| Compound | Symmetry | Case | Functional | Surface energy [J/m²] |
|---|---|---|---|---|
| PtGe3O8 | P-421m | (101) surface | DFT (PBEsol) | 1.25 |